crystal  space group  method  result
Co4Rh5  I4/mmm  DFT (r2SCAN)  3d orbital population per Co atom (occupied states) 7.6; normalized first moment of the occupied Co 3d projected density of states about E_F -2.91 eV; 4d orbital population per Rh atom (occupied states) 8.3; normalized first moment of the occupied Rh 4d projected density of states about E_F -3.00 eV
Nd2BiO2  #139  DFT (r2SCAN)  5d orbital population per Nd atom (occupied states) 1.4; normalized first moment of the occupied Nd 5d projected density of states about E_F -4.11 eV; 6s orbital population per Bi atom (occupied states) 1.8; normalized first moment of the occupied Bi 6s projected density of states about E_F -10.41 eV; 6p orbital population per Bi atom (occupied states) 3.8; normalized first moment of the occupied Bi 6p projected density of states about E_F -1.73 eV
Na2LaCeSe4  #10  r²SCAN+rVV10  5d orbital population per La atom (occupied states) 1.8; 4f orbital population per La atom (occupied states) 0.2; occupied La 4f band centre relative to the VBM -2.13 eV; 5d orbital population per Ce atom (occupied states) 1.7; 4f orbital population per Ce atom (occupied states) 1.2; occupied Ce 4f band centre relative to the VBM -0.22 eV
C16H13Cl2FN2OS  #2  r²SCAN+rVV10  2p orbital population per F atom (occupied states) 5.2; occupied F 2p band centre relative to the VBM -6.66 eV
NaYCoWO6  #4  r²SCAN+U  2p orbital population per O atom (occupied states) 5.0; occupied O 2p band centre relative to the VBM -3.05 eV
KYMo2O8  Pbcn  DFT (r2SCAN)  2p orbital population per O atom (occupied states) 4.8; occupied O 2p band centre relative to the VBM -2.02 eV
Cu2CdI4  #111  r²SCAN+rVV10  3d orbital population per Cu atom (occupied states) 9.9; occupied Cu 3d band centre relative to the VBM -1.26 eV; 4d orbital population per Cd atom (occupied states) 10; occupied Cd 4d band centre relative to the VBM -8.99 eV; 5p orbital population per I atom (occupied states) 5.5; occupied I 5p band centre relative to the VBM -3.16 eV
Sc4PdGa3  #123  DFT (r2SCAN)  3d orbital population per Sc atom (occupied states) 1.9; normalized first moment of the occupied Sc 3d projected density of states about E_F -2.10 eV; 4d orbital population per Pd atom (occupied states) 9.3; normalized first moment of the occupied Pd 4d projected density of states about E_F -3.72 eV; 4s orbital population per Ga atom (occupied states) 1.2; normalized first moment of the occupied Ga 4s projected density of states about E_F -6.75 eV
La2Fe5C4  #69  DFT (r2SCAN)  5d orbital population per La atom (occupied states) 2.3; 4f orbital population per La atom (occupied states) 0.3; normalized first moment of the occupied La 4f projected density of states about E_F -2.22 eV; 3d orbital population per Fe atom (occupied states) 6.7; normalized first moment of the occupied Fe 3d projected density of states about E_F -2.82 eV; 2p orbital population per C atom (occupied states) 3.3
ZnGa2VO6  #15  r²SCAN+U  3d orbital population per V atom (occupied states) 2.9; occupied V 3d band centre relative to the VBM -3.49 eV; 2p orbital population per O atom (occupied states) 5.0; occupied O 2p band centre relative to the VBM -3.81 eV
Y2HfRh5B2  #127  DFT (r2SCAN)  2p orbital population per B atom (occupied states) 2.4; normalized first moment of the occupied B 2p projected density of states about E_F -4.24 eV
CaZrTeO6  #163  DFT (r2SCAN)  2p orbital population per O atom (occupied states) 5.0; occupied O 2p band centre relative to the VBM -1.81 eV
BaSnAsO  #186  r²SCAN+rVV10  5p orbital population per Ba atom (occupied states) 5.9; normalized first moment of the occupied Ba 5p projected density of states about E_F -13.53 eV; 5s orbital population per Sn atom (occupied states) 1.4; normalized first moment of the occupied Sn 5s projected density of states about E_F -7.25 eV; 5p orbital population per Sn atom (occupied states) 1.9; normalized first moment of the occupied Sn 5p projected density of states about E_F -4.30 eV
NaHg2O2I  #180  DFT (r2SCAN)  5d orbital population per Hg atom (occupied states) 9.7; occupied Hg 5d band centre relative to the VBM -5.87 eV; 2p orbital population per O atom (occupied states) 5.1; occupied O 2p band centre relative to the VBM -2.41 eV; 5p orbital population per I atom (occupied states) 5.7; occupied I 5p band centre relative to the VBM -1.21 eV
Mg2Rh3Ge  #164  DFT (r2SCAN)  4d orbital population per Rh atom (occupied states) 8.7; normalized first moment of the occupied Rh 4d projected density of states about E_F -2.47 eV; 4s orbital population per Ge atom (occupied states) 1.4; normalized first moment of the occupied Ge 4s projected density of states about E_F -9.68 eV; 4p orbital population per Ge atom (occupied states) 3.0; normalized first moment of the occupied Ge 4p projected density of states about E_F -4.28 eV
Pr7SiBr12  #148  r²SCAN+rVV10  5d orbital population per Pr atom (occupied states) 2.0; normalized first moment of the occupied Pr 5d projected density of states about E_F -3.16 eV; 3p orbital population per Si atom (occupied states) 2.9; normalized first moment of the occupied Si 3p projected density of states about E_F -1.95 eV; 4p orbital population per Br atom (occupied states) 5.3; normalized first moment of the occupied Br 4p projected density of states about E_F -4.94 eV
BaAuSb  #194  r²SCAN+rVV10  5p orbital population per Ba atom (occupied states) 6.0; normalized first moment of the occupied Ba 5p projected density of states about E_F -14.11 eV; 5d orbital population per Au atom (occupied states) 9.8; normalized first moment of the occupied Au 5d projected density of states about E_F -4.98 eV; 5s orbital population per Sb atom (occupied states) 1.8; normalized first moment of the occupied Sb 5s projected density of states about E_F -9.68 eV
Ba2Pt4ZnIn3  #115  DFT (r2SCAN)  5p orbital population per Ba atom (occupied states) 6.0; normalized first moment of the occupied Ba 5p projected density of states about E_F -13.57 eV; 5d orbital population per Pt atom (occupied states) 9.2; normalized first moment of the occupied Pt 5d projected density of states about E_F -2.94 eV; 3d orbital population per Zn atom (occupied states) 10; normalized first moment of the occupied Zn 3d projected density of states about E_F -7.14 eV
BaIr3Ga2  #191  DFT (r2SCAN)  4p orbital population per Ga atom (occupied states) 2.2; normalized first moment of the occupied Ga 4p projected density of states about E_F -3.79 eV
BaNi2SnSb  #129  DFT (r2SCAN)  5p orbital population per Ba atom (occupied states) 6.0; normalized first moment of the occupied Ba 5p projected density of states about E_F -13.18 eV; 3d orbital population per Ni atom (occupied states) 9.0; normalized first moment of the occupied Ni 3d projected density of states about E_F -1.53 eV; 5s orbital population per Sn atom (occupied states) 1.5; normalized first moment of the occupied Sn 5s projected density of states about E_F -7.37 eV
Ta2NbAlB8  #191  DFT (r2SCAN)  5d orbital population per Ta atom (occupied states) 3.9; normalized first moment of the occupied Ta 5d projected density of states about E_F -4.63 eV; 4d orbital population per Nb atom (occupied states) 4.1; normalized first moment of the occupied Nb 4d projected density of states about E_F -4.55 eV; 3p orbital population per Al atom (occupied states) 1.4; normalized first moment of the occupied Al 3p projected density of states about E_F -8.94 eV
BaCdP4O12  P21/c  DFT (r2SCAN)  5p orbital population per Ba atom (occupied states) 6.0; occupied Ba 5p band centre relative to the VBM -9.53 eV; 4d orbital population per Cd atom (occupied states) 10; occupied Cd 4d band centre relative to the VBM -5.37 eV; 3p orbital population per P atom (occupied states) 1.1; occupied P 3p band centre relative to the VBM -5.48 eV
C15H15Hf  P63/m  r²SCAN+rVV10  5d orbital population per Hf atom (occupied states) 2.5; occupied Hf 5d band centre relative to the VBM -2.60 eV; 2p orbital population per C atom (occupied states) 3.1; occupied C 2p band centre relative to the VBM -6.42 eV; 1s orbital population per H atom (occupied states) 0.7; occupied H 1s band centre relative to the VBM -7.79 eV
FeRh6Ir  #225  DFT (r2SCAN)  3d orbital population per Fe atom (occupied states) 6.3; normalized first moment of the occupied Fe 3d projected density of states about E_F -3.96 eV; 4d orbital population per Rh atom (occupied states) 8.2; normalized first moment of the occupied Rh 4d projected density of states about E_F -3.06 eV; 5d orbital population per Ir atom (occupied states) 7.8; normalized first moment of the occupied Ir 5d projected density of states about E_F -3.63 eV